r²SCAN run on Ba2SrV6O15 [No. 5] finished: total moment μ_tot = 0.00 μB per formula unit
r²SCAN run on MgAl3SnN5 [P21] finished: net magnetic moment = 0.00 μB per formula unit
GGA-PBEsol run on Mn3SnP [No. 166] finished: magnetic moment per formula unit = 0.00 μB
r²SCAN run on RbMoS2 [No. 166] finished: magnetic moment per formula unit = 0.00 μB
vdW-DF-cx run on AuBr [Cmme] finished: total moment μ_tot = 0.00 μB per formula unit
r²SCAN run on Ba5Pd5Pt [No. 38] finished: net magnetic moment = 0.00 μB/formula unit
rSCAN run on Fe4SbAs [No. 99] (remark: another spin order may be lower) finished: magnetic moment = 10.10 μB/formula unit
r²SCAN run on Ti2Ni2Be15 [R-3m] finished: net moment per formula unit = 0.00 μB